DFT results

At the r2SCAN meta-GGA level, hexagonal EuZnOSe in P6_3mc shows a convex hull distance ΔE_hull of 20 meV/atom, an E_coh of 4.25 eV per atom, a DOS at EF of 0.14 per eV per atom, a γ_bare of 1.32 mJ/(mol K²) and a volumetric mass density of 6.44 g/cm³.
According to r2SCAN meta-GGA, orthorhombic Ba6Au3O in Cmc2_1 has a convex hull distance ΔE_hull of 19 meV/atom, an E_coh of 3.56 eV per atom, a DOS at EF of 0.80 per eV per atom, a γ_bare of 18.9 mJ/(mol K²), a volumetric mass density of 6.01 g/cm³ and a formation energy E_f calculated with spin–orbit coupling (SOC) of -1.030 eV per atom.